DFT results

[PET-MAD-S 1.6 (machine-learned potential)] ZrRh2Ga [Immm]: volume of the conventional unit cell (8 atoms) = 125.1 Å³, volume per atom = 15.63 Å³
[r2SCAN] ScV2Al20 [Fd-3m]: volume of the conventional unit cell (Z = 8) = 2938 Å³, volume per atom = 15.97 Å³
[PET-OMAD-S (machine-learned potential)] La-Ag-In compound LaAg4In [No. 65]: volume of the conventional unit cell = 255.0 Å³, number of atoms in the cell = 12
[r2SCAN] vanadium dioxyfluoride [No. 9]: volume of the conventional unit cell = 197.0 Å³, number of atoms in the cell = 16
[PBE] W-Ag compound WAg3 [No. 139]: volume of the conventional unit cell = 136.0 Å³, number of atoms in the cell = 8, volume per atom = 17.00 Å³
[r2SCAN] Ti-Rh-Pt-Cu compound TiRhPtCu [No. 2]: volume of the conventional unit cell = 55.19 Å³, number of atoms in the cell = 4
[PBEsol] Pb4Ge7C5 [No. 6]: volume of the conventional unit cell (16 atoms) = 307.5 Å³
[r2SCAN] Mg-Pd-Au compound Mg2PdAu2 [No. 12]: volume of the conventional unit cell (10 atoms) = 167.3 Å³, volume per atom = 16.73 Å³
[PBEsol] zinc-blende gallium bismuthide: volume of the conventional unit cell = 254.0 Å³, number of formula units Z = 4, volume per atom = 31.75 Å³
[B3LYP] Pb8Ti15SiO48 [Cm]: volume of the conventional unit cell (144 atoms) = 1748 Å³, volume per atom = 12.14 Å³
[r2SCAN+rVV10] nickel aluminum selenide (Ni2AlSe4) [No. 166]: volume of the conventional unit cell (hexagonal axes, 42 atoms) = 837.9 Å³, volume per atom = 19.95 Å³
[r2SCAN] barium manganese tantalum oxide (Ba2MnTaO6) [No. 139]: volume of the conventional unit cell (20 atoms) = 269.0 Å³, volume per atom = 13.45 Å³
[r2SCAN] Bi10Cu11Sb2S23 [No. 6]: volume of the conventional unit cell = 1040 Å³, number of atoms in the cell = 46, volume per atom = 22.60 Å³
[PET-OMat-S (machine-learned potential)] InAl3AsP3 [No. 8]: volume of the conventional unit cell = 364.5 Å³, number of formula units Z = 2
[r2SCAN+rVV10] sodium cuprate(III) [No. 12]: volume of the conventional unit cell = 88.96 Å³, number of formula units Z = 2, volume per atom = 11.12 Å³
[GFN1-xTB (tight binding)] In4P3As [No. 25]: volume of the conventional unit cell = 215.4 Å³, number of formula units Z = 1, volume per atom = 26.93 Å³
[LDA] O1-nickel dioxide: volume of the conventional unit cell (3 atoms) = 26.95 Å³
[SevenNet-0 (machine-learned potential)] antimony [No. 221]: volume of the conventional unit cell = 29.98 Å³, number of atoms in the cell = 1, volume per atom = 29.98 Å³
[r2SCAN+rVV10] vanadium germanide (VGe3) [No. 223]: volume of the conventional unit cell = 130.0 Å³, number of atoms in the cell = 8
[PBE] HoPt2Si [Pnma]: volume of the conventional unit cell = 280.8 Å³, number of formula units Z = 4
[PET-OMat-S (machine-learned potential)] RuCo2NiSi8 [P4/mmm]: volume of the conventional unit cell = 163.4 Å³, number of atoms in the cell = 12, volume per atom = 13.62 Å³
[PBEsol] Cu-Pt compound CuPt [No. 123]: volume of the conventional unit cell (Z = 1) = 26.46 Å³, volume per atom = 13.23 Å³
[r2SCAN+U+rVV10] rubidium manganese palladium bromide (Rb2Mn2Pd3Br12) [No. 11]: volume of the conventional unit cell = 1186 Å³, number of atoms in the cell = 38
[r2SCAN+rVV10] Tl2CuBrCl3 [No. 71]: volume of the conventional unit cell = 378.6 Å³, number of atoms in the cell = 14
[PBEsol] SnPbS4 [I422]: volume of the conventional unit cell (Z = 2) = 268.1 Å³
[MACE-MPA-0 (machine-learned potential)] KZnP [P63/mmc]: volume of the conventional unit cell (6 atoms) = 152.7 Å³
[PBEsol] Sc-Zr-Co compound Sc2ZrCo3 [No. 123]: volume of the conventional unit cell (6 atoms) = 89.76 Å³
[r2SCAN+U+rVV10] cobalt aluminum oxide (CoAl3O6) [No. 146]: volume of the conventional unit cell (hexagonal axes, Z = 3) = 254.1 Å³
[r2SCAN] Ba2Mg2As2Se [R-3m]: volume of the conventional unit cell (hexagonal axes, 21 atoms) = 624.1 Å³
[HSE06+D3] thallium(I) selenide [No. 157]: volume of the conventional unit cell = 266.6 Å³, number of atoms in the cell = 9
[r2SCAN] Ru-Rh-Zn-Sn compound RuRhZnSn [No. 216]: volume of the conventional unit cell = 237.8 Å³, number of atoms in the cell = 16, volume per atom = 14.86 Å³
[PET-OMAD-S (machine-learned potential)] molybdenum tungsten oxide (MoWO5) [No. 38]: volume of the conventional unit cell (Z = 2) = 183.5 Å³